First-principles data

Sn₃O₄ (tin oxide) in Pbam, #55 | DFT (r2SCAN) | convex hull distance ΔE_hull 118 meV per atom | atomization energy per atom 4.50 eV/atom | D_calc 6.03 g/cc | ΔEf with SOC -1.473 eV/atom
Lu-Rh compound LuRh in Pm-3m, #221 | DFT (r2SCAN) | nearest-neighbour bond length d(Lu–Rh) 2.89 Å
ZnInGaO₄ (zinc indium gallium oxide) in Cmcm, #63, free holes | HSE06 + spin-orbit coupling | Seebeck coefficient S at T = 600 K and doping concentration 1e+18 cm⁻³ 782 μV K⁻¹ | Seebeck coefficient S at T = 600 K and doping concentration 1e+19 cm⁻³ 583 μV K⁻¹ | Seebeck coefficient S at T = 600 K and doping concentration 1e+20 cm⁻³ 386 μV K⁻¹ | Seebeck coefficient S at T = 600 K and doping concentration 1e+21 cm⁻³ 194 μV K⁻¹
Ba-Ag-Au compound Ba₃Ag₂Au₄ in C2/m, #12 | DFT (r2SCAN) | C44 18.3 GPa | C55 18.8 GPa | C66 18.5 GPa | C15 -9.3 GPa | C25 -12.9 GPa | C35 -9.7 GPa